Simulation summary

| crystal | space group | theory | result |
|---|---|---|---|
| Pd2AuZn3 | P4/mmm | r2SCAN | theoretical energy gap including spin-orbit interaction 0.00 eV |
| Hf4CuSi4 | C2/m | r2SCAN | theoretical energy gap including spin-orbit interaction 0.00 eV |
| K12PdTi11S30 | P1 | r2SCANh | theoretical energy gap including spin-orbit interaction 1.30 eV; mass density 2.62 g/cc; energy above the convex hull of competing phases 47 meV/atom |
| TlPu2S6 | Immm | r2SCAN | theoretical energy gap including spin-orbit interaction 0.00 eV |
| Sr3Pt4Sb4 | Immm | r2SCAN+rVV10 | theoretical energy gap including spin-orbit interaction 0.00 eV |
| CaU3P4 | Cmmm | r2SCAN | theoretical energy gap including spin-orbit interaction 0.00 eV |
| Ag3BiSe4 | C2/m | r2SCAN | theoretical energy gap including spin-orbit interaction 0.00 eV |
| CrRh6Pt | P4/mmm | r2SCAN | theoretical energy gap including spin-orbit interaction 0.00 eV |
| CaMg2Au4 | Immm | r2SCAN | theoretical energy gap including spin-orbit interaction 0.00 eV |
| HfTiCN | R3m | r2SCAN | theoretical energy gap including spin-orbit interaction 0.00 eV |
| Ca2PuN2 | R-3m | r2SCAN+rVV10 | theoretical energy gap including spin-orbit interaction 0.00 eV |
| ScAuGa2 | P4/mmm | r2SCAN | theoretical energy gap including spin-orbit interaction 0.00 eV |